FeAl₂Rh₃O₉ [P6₃/mmc, #194] | r²SCAN+U (remark: the magnetic order is undecided) | largest atomic moment 3.65 μB | magnetisation 0.00 T
Ag2Al2SeS3 [C2] | r2SCAN | shear modulus 20 GPa | Young's modulus 54 GPa
weberite-type La₃TaO₇, (011)-oriented surface, O-terminated, with 2 O beneath | r2SCAN | surface energy 0.84 J/m2
rubidium hexafluorobismuthate (RbBiF₆) [R3̄, #148], electrons | r²SCAN + spin-orbit coupling | Seebeck coefficient at 300 K (doping 1e+18 per cm³) -516 μV/K | Seebeck coefficient at 300 K (doping 1e+19 per cm³) -320 μV/K | Seebeck coefficient at 300 K (doping 1e+20 per cm³) -142 μV/K | Seebeck coefficient at 300 K (doping 1e+21 per cm³) -37 μV/K
BeHg3S4 [P-43m] | PBEsol | mean electron effective mass 0.08 m_e
KLiAgCl₃ [P2₁/m, #11] | r²SCAN+rVV10 | energy above hull 29 meV/atom | cohesive energy 3.27 eV/atom | density 3.11 g/cm³
Ca₃Sn₂S₇ [P6₃, #173] | r²SCAN+rVV10 | energy above hull 58 meV/atom | cohesive energy 4.37 eV/atom | density 3.13 g/cm³ | formation energy with spin-orbit coupling -1.443 eV/atom
Li₇Be₄Mo₉Si₁₄N₃₆ [Amm2, #38] | r²SCAN+rVV10 | volume 9.5 Å³/atom
CsKLi2Te2 [P4mm] | r²SCAN+rVV10 | energy above hull 18 meV/atom | cohesive energy 2.91 eV/atom | density 3.74 g/cm³ | formation energy with spin-orbit coupling -1.242 eV/atom
K₂SrSnBr₆ [R3, #146], neutral Br vacancy defect (v_Br) (site 2 of 2), supercell size: 30 atoms | PBEsol | computed widest gap near the Fermi level 2.070 eV | computed gap between filled and empty levels 0.720 eV
La2YTl3Se6 [C2/m] | PBEsol | longitudinal speed of sound in a polycrystal 3.245 km/s | transverse speed of sound in a polycrystal 1.812 km/s | elastic Debye temperature 193.8 K
La₃AlC₃ [Pmma, #51] | r2SCAN | net magnetic moment 0.00 μB/atom
La₁₅AgCu₁₆O₄₈ [R32, #155] | r²SCAN+U | volume 11.5 Å³/atom
AgMg₄(AsO₄)₃ [I4̄2d, #122] | r²SCAN shifted to the HSE06 gap | refractive index at 589 nm (across c) 1.79 | refractive index at 589 nm (along c) 1.75
CaClBr [P2₁/m, #11] | HSE06 | computed band gap 6.26 eV
Pd₄Si [P4/nbm, #125] | r2SCAN | elastic constant (C11) 248 GPa | elastic constant (C12) 151 GPa | elastic constant (C13) 134 GPa | elastic constant (C33) 213 GPa | elastic constant (C44) 24.7 GPa | elastic constant (C66) 64.5 GPa
Sr₃Ag₄Ga₂ [C2/m, #12] | r2SCAN | states at the Fermi level per eV per atom of its element (Sr 4d) 0.54 | states at the Fermi level per eV per atom of its element (Ag 4d) 0.046 | states at the Fermi level per eV per atom of its element (Ga 4s) 0.040 | states at the Fermi level per eV per atom of its element (Ga 4p) 1.06
h-boron nitride [P6₃/mmc, #194], holes | r²SCAN + spin-orbit coupling | highest power factor over relaxation time (300 K) 35 ×10¹⁰ W/(m K² s) | highest power factor over relaxation time (600 K) 73 ×10¹⁰ W/(m K² s) | highest power factor over relaxation time (900 K) 110 ×10¹⁰ W/(m K² s)
LaScGeO₅ [C2/c, #15], holes | r²SCAN + spin-orbit coupling | highest power factor over relaxation time (300 K) 16 ×10¹⁰ W/(m K² s) | highest power factor over relaxation time (600 K) 29 ×10¹⁰ W/(m K² s) | highest power factor over relaxation time (900 K) 29 ×10¹⁰ W/(m K² s)
Mg₂AgInTe₄ [I4̄2m, #121] | PBEsol | lowest optical phonon at the zone centre (negative if imaginary) 36.78 cm⁻¹
Cu5Zn8 [I-43m] | r2SCAN | plasma energy 6.1 eV | root mean square Fermi speed 1.14 ×10⁶ m/s | states of both spins at Fermi level 0.14 per eV per atom | electron phonon coupling lambda 0.20 | transport electron phonon coupling 0.21 | phonon energy below which half of the transport coupling lies 12 meV
LiCa₄Ag₃ [Pmm2, #25] | r2SCAN | electrons per atom (filled shells, Ag 4d) 9.9 | band centre from the Fermi level (filled shells, Ag 4d) -5.08 eV
chalcopyrite MgSnP₂ | r2SCAN | density 3.40 g/cm³ | energy above competing phases -10 meV/atom | cohesive energy 3.35 eV/atom
Ca₂CuAu₃Ge₄ [P4̄m2, #115] | r2SCAN | interband ε2 (0.5 eV) 83 | interband ε2 (0.75 eV) 34 | interband ε2 (1 eV) 31 | interband ε2 (1.25 eV) 20 | interband ε2 (1.5 eV) 11 | interband ε2 (2 eV) 8.7
copper aluminum telluride (CuAlTe₂) [I4̄2d, #122] | DD-r²SCANH with spin-orbit coupling | excess of the least direct gap over the band gap by DD-r2SCANH 0.03 eV
Y₂MgRh₄Ge₃ [P4̄m2, #115] | r2SCAN | permittivity at 633 nm (ε1) 0.13 | permittivity at 633 nm (ε2) 16
NiRh₂Ge₃ [P3̄m1, #164] | PET-OMat-S (machine-learned potential) | volume 14.3 Å³/atom
FrK₄F₅ [C2/m, #12] | r2SCAN | highest phonon frequency 313 cm-1 | highest longitudinal phonon frequency at gamma 313 cm-1 | mean phonon frequency 146 cm-1 | Debye temperature of the mean phonon frequency 279 K | widest phonon gap 0 cm-1 | zero point energy 27.1 meV/atom
MnZrV2O6 [P1] | r²SCAN+U | electrons per atom (filled shells, Mn 3d) 5.2 | band centre from the valence band top (filled shells, Mn 3d) -2.99 eV | electrons per atom (filled shells, Zr 4d) 1.8 | band centre from the valence band top (filled shells, Zr 4d) -5.25 eV | electrons per atom (filled shells, V 3d) 3.1 | band centre from the valence band top (filled shells, V 3d) -2.52 eV
BaCu₂AlS₄ [I4̄2m, #121] | SevenNet-0 (machine-learned potential) | bulk modulus 52 GPa
scandium sesquichloride (Sc₂Cl₃) [C2/m, #12] | r²SCAN+rVV10 | volume 23.7 Å³/atom
AgTi₂Te₄ [P1̄, #2] | HSE06 | computed band gap 0.10 eV